Calculated properties

We ran HSE06 on K3CrBr6 in P21/c, No. 14 and found that its calculated VBM–CBM gap is 3.29 eV.

When SrOsTeO6 in P312, No. 149 is calculated with r2SCAN, the calculated VBM–CBM gap is 0.53 eV.

When ordered Hf0.5Ti0.5S1.5Se0.5 in Pm, No. 6 (at the lattice parameters of HfZrS3Se) is calculated with rev-vdW-DF2, the calculated VBM–CBM gap is 0.28 eV.

We ran r²SCAN+rVV10 on Sn2(SO4)F2·H2O in P21/c and found that its calculated VBM–CBM gap is 4.11 eV.

We ran HSE06 on triamminetrichlororhodium(III) in P21/m, No. 11 and found that its calculated VBM–CBM gap is 4.38 eV.

We ran HSE06@PBE on Mg4Ta2O9 in P-3c1, No. 165 (P-3c1 atomic arrangement with 17% mixed pairs) and found that its calculated VBM–CBM gap is 3.98 eV.

When V3Mo2Cr4 in P-3m1, No. 164 (under +1.5% shear between [1-100] and [11-20]) is calculated with PBEsol, the calculated VBM–CBM gap is 0.00 eV.

When Sc6Si2C in Fm-3m, No. 225 is calculated with r2SCAN, the calculated VBM–CBM gap is 0.00 eV.

We ran r2SCAN on Y3Sc in Pmmn, No. 59 and found that its calculated VBM–CBM gap is 0.00 eV.

When Ti2Cr2AlC3 in P63/mmc is calculated with PBEsol, the calculated VBM–CBM gap is 0.00 eV.

We ran r²SCAN+rVV10 on La3Y2Sb3 in P63/mcm, No. 193 and found that its calculated VBM–CBM gap is 0.00 eV.

When Ge5Te6 in C2/c, No. 15 is calculated with HSE06, the calculated VBM–CBM gap is 0.50 eV.